Calculated properties

* NiTi$_2$O$_5$ in Cmcm: r²SCAN+U unit cell volume 362.9 Å³, number of formula units Z 4
* spinel HgAl$_2$Se$_4$: r²SCAN+rVV10 unit cell volume 1276 Å³, number of atoms in the cell 56
* Mg$_2$SnTe$_3$ in Immm: DFT (PBE) unit cell volume (Z = 2) 347.3 Å³
* MgZn$_2$Ga$_2$O$_6$ in Cm: DFT (PBEsol) volume of the conventional unit cell (Z = 2) 244.5 Å³, volume per atom 11.12 Å³
* Li$_2$AgAsI$_6$ in R$\bar{3}$: DFT (PBEsol) unit cell volume (hexagonal axes) 912.9 Å³, number of formula units Z 3, volume per atom 30.43 Å³
* ordered Si$_{0.5}$Sn$_{0.5}$ in P$\bar{3}$m1: GFN1-xTB (tight binding) unit-cell volume (12 atoms) 324.0 Å³
* Au$_2$AgSn in P$\bar{6}$m2: DFT (PBEsol) volume of the unit cell 84.83 Å³, number of atoms in the cell 4, volume per atom 21.21 Å³
* Sr$_3$Cu$_4$Ge$_4$ in Immm: DFT (r2SCAN) unit cell volume 444.2 Å³, number of atoms in the cell 22
* GdAu2 in I4/mmm: DFT (r2SCAN) conventional cell volume 128.4 Å³, number of formula units Z 2, volume per atom 21.40 Å³
* NbPd$_5$Ag$_2$ in Fmmm: MACE-MPA-0 (machine-learned potential) cell volume 519.3 Å³, number of atoms in the cell 32
* LuAl$_{23}$B$_{48}$ in P6/mmm: DFT (r2SCAN) unit cell volume (Z = 1) 619.2 Å³
* Ag$_2$CdGeTe$_4$ in I$\bar{4}$2m: DFT (r2SCAN) volume of the conventional unit cell 515.6 Å³, number of atoms in the cell 16